Calculations on Ta₂NbRu (Fm3̄m) with r²SCAN yield an ωp of 5.72 eV, a vF,rms of 6.01 ×10⁵ m/s and a bulk resistivity × electron mean free path of 9.73 ×10⁻¹⁶ Ω m².
Calculations on Cu₃GeO₄ (Pmn2₁) with r2SCAN+U yield an ωp of 0.37 eV, a vF,rms of 1.01 ×10⁵ m/s, a bulk resistivity × electron mean free path of 401 ×10⁻¹⁶ Ω m², a plasma frequency along the direction where it is lowest of 0.23 eV, an ωp,max of 0.51 eV and a ρ0λ along the best axis of 230 ×10⁻¹⁶ Ω m².
With r²SCAN, we obtain for HfMn₃Pt₁₂ (P4/mmm) an ωp of 4.24 eV, a vF,rms of 3.89 ×10⁵ m/s, a bulk resistivity × electron mean free path of 12.2 ×10⁻¹⁶ Ω m², a plasma frequency along the direction where it is lowest of 3.75 eV, an ωp,max of 4.47 eV and a ρ0λ along the best axis of 11.1 ×10⁻¹⁶ Ω m².
With r²SCAN, we obtain for UPu₂N₄ (Pbam) an ωp of 0.98 eV, a vF,rms of 0.80 ×10⁵ m/s, a bulk resistivity × electron mean free path of 43.4 ×10⁻¹⁶ Ω m², a plasma frequency along the direction where it is lowest of 0.70 eV, an ωp,max of 1.15 eV and a ρ0λ along the best axis of 31.7 ×10⁻¹⁶ Ω m².
With r²SCAN, we obtain for YRhZn₂ (Cmcm) an ωp of 4.45 eV, a vF,rms of 5.04 ×10⁵ m/s, a bulk resistivity × electron mean free path of 13.7 ×10⁻¹⁶ Ω m², a plasma frequency along the direction where it is lowest of 2.63 eV, an ωp,max of 5.23 eV and a ρ0λ along the best axis of 9.96 ×10⁻¹⁶ Ω m².
Calculations on ScZnAl₂ (P4/mmm) with r²SCAN yield an ωp of 5.58 eV, a vF,rms of 8.27 ×10⁵ m/s, a bulk resistivity × electron mean free path of 13.8 ×10⁻¹⁶ Ω m², a plasma frequency along the direction where it is lowest of 5.47 eV, an ωp,max of 5.78 eV and a ρ0λ along the best axis of 12.6 ×10⁻¹⁶ Ω m².
With r²SCAN, we obtain for ScPt2Au (I4/mmm) an ωp of 4.86 eV, a vF,rms of 6.66 ×10⁵ m/s, a bulk resistivity × electron mean free path of 14.5 ×10⁻¹⁶ Ω m², a plasma frequency along the direction where it is lowest of 4.43 eV, an ωp,max of 5.62 eV and a ρ0λ along the best axis of 11.3 ×10⁻¹⁶ Ω m².
With r²SCAN, we obtain for Sc2TiMnSi2 (P-4m2) an ωp of 2.48 eV, a vF,rms of 2.79 ×10⁵ m/s, a bulk resistivity × electron mean free path of 23.5 ×10⁻¹⁶ Ω m², a plasma frequency along the direction where it is lowest of 1.34 eV, an ωp,max of 2.89 eV and a ρ0λ along the best axis of 17.5 ×10⁻¹⁶ Ω m².